DFT results

AlIn2Ir2NiTi3 (Amm2, #38)
functional: r²SCAN
computed bandgap: 0.00 eV